First-principles data

ZrTe (Fm-3m); r2SCAN+SOC; calculated band gap 0.0 eV
YScNi4Ga2 (P-6m2); SOGGA; density of states N(E) averaged over approximately E_F ± 0.2 eV 0.630 states/eV per atom
Zr2Hf2S7Se (Cm), at 4 GPa; r²SCAN; lattice constant a 12.41 Å; lattice constant b 7.258 Å; c lattice constant 7.153 Å; volumetric mass density 5.291 g/cc; mean nearest-neighbor separation 2.533 Å
La2Ni3Ge (P-6m2); PBEsol; lowest zone-center optical phonon frequency (negative if imaginary) 76.67 1/cm; basal-plane ρ_e-ph at 300 K 31.81 μΩ·cm; phonon resistivity ρ_ph parallel to c at T = 300 K 65.36 μΩ·cm; electron-phonon interaction constant lambda 0.272; electronic mean free path ℓ at 300 K 5.648 nm
YAg2Al3 (P6/mmm); r²SCAN; ε″ (interband, 3 eV) 16; ε″ (interband, 5 eV) 6.3
wurtzite BP, Ge substituting for B, in the growth that favours it most; r2SCAN with HSE06 band edges; formation energy in the +1 charge state with the Fermi level at the valence band maximum 1.28 eV; formation energy in the 0 charge state with the Fermi level at the valence band maximum 2.94 eV
amorphous Al91Y9 oxide; r²SCAN (remark: a learned potential made the glass); dielectric constant κ (static) 9.759
Cr2MoSiO6 (P1), at 300 K; r2SCAN+U; lattice thermal conductivity 11 W/m·K; isotopically pure lattice thermal conductivity 11 W/m·K; lattice thermal conductivity at a grain size of 100 nm 6.7 W/m·K; lattice contribution to the thermal diffusivity 3.8 mm²/s; isochoric heat capacity Cv 2.94 MJ/(m³ K); C_v-weighted anharmonic phonon linewidth as % of frequency 1.4
Ba4Cu2Sc2O9 (Pmmm); r²SCAN; modulus of rigidity (G) 52 GPa; Young's modulus (Y) 135 GPa
Ba5MgZn4 (P4/mmm); r²SCAN; modulus of rigidity (G) 14.6 GPa; Young's modulus (Y) 35.7 GPa; Poisson ratio (ν) 0.22; volumetric mass density 4.56 g/cc; bulk modulus 21.3 GPa; A_U 0.25
Pu2Os3Si (R-3m); r²SCAN; density of states at the Fermi energy 1.51 per eV per atom
CaSn2GeTe4 (P2/m); r2SCAN+rVV10; electric field gradient V_zz at Ca -0.32 ×10²¹ V/m²; η_Q(Ca) 0.96; Ca NQCC (absolute value) 0.313 MHz; highest-frequency Ca NQR line 0.060 MHz; electric field gradient V_zz at Ge 1.19 ×10²¹ V/m²; η_Q(Ge) 0.33
HfRuPtCu (Pmmm); r²SCAN; unscreened Drude ħω_p 4.26 eV; lowest unscreened intraband plasma energy over electric-field directions 3.58 eV; position of the lowest plasmon resonance 14.03 eV; absorptance averaged over the solar spectrum in the opaque limit 44 %; visible light transmittance of a 10 nm film 14 %; spectral width of the hyperbolic regime 0.00 eV
Ca2Fe2Ge2C (C2/m); PBEsol (remark: without LO-TO splitting); highest Γ-point phonon frequency 877 1/cm
InGa2Al2N5 (Imm2); r²SCAN; mean atomic volume 12 Å³/atom
Ti6Fe2CoIr3 (I4mm); r²SCAN; volumetric mass density 10.13 g/cc; mean nearest-neighbor separation 2.606 Å; lattice constant a 4.286 Å; c lattice constant 18.47 Å; average bond length from Ir to its 13 closest atoms 2.814 Å; average bond length from Co to its 13 closest atoms 2.794 Å
h-BN (P63/mmc), H–N defect pair (H_i–N_B); PBE0 (remark: the host may rearrange around N_B–H_i(-1)); (0/-) CTL above the VBM 4.24 eV; (-/2-) CTL above the VBM 4.96 eV
Cs4CaHg3F12 (Im-3m); r²SCAN; formation energy per atom -2.6 eV atom⁻¹
(C4H4N2)(C2I2) (P-1); r2SCAN+rVV10; volumetric mass density 2.81 g/cc; decomposition energy (negative if stable) 530 meV atom⁻¹; crystal binding energy relative to isolated atoms 4.55 eV atom⁻¹
BaMgP2O7 (P21/c), at 300 K; r²SCAN; κ_L along a 1.4 W/m·K
Rh2PtCu (I-4m2); r²SCAN; calculated fundamental gap including spin–orbit effects 0.00 eV
Ti3Nb2Mn7 (P-3m1), double counting: fixed, bands: r2scan, kelvin: 600; r2SCAN+DMFT at 600 K with a fixed double counting; spectral weight on magnetic ions normalised to the total at the poorer edge of the DMFT energy gap, assigned 0 if there is no gap or a broad band sets it 0.00 %
PtPd2Cd (P4/mmm), on the lattice of PtPd2In; r²SCAN; density of states N(E) averaged over approximately E_F ± 0.2 eV 0.872 states/eV per atom; mean Fermi velocity ⟨v_F⟩ 3.597 10⁵ m/s
Rb3FeCl5 (I422); r2SCAN+U+rVV10; Rb 4p PDOS per atom integrated over occupied states 6.0; occupied Rb 4p band center relative to the valence band maximum -9.65 eV; Fe 3d PDOS per atom integrated over occupied states 6.2; occupied Fe 3d band center relative to the valence band maximum -3.64 eV; Cl 3p PDOS per atom integrated over occupied states 5.7; occupied Cl 3p band center relative to the valence band maximum -2.24 eV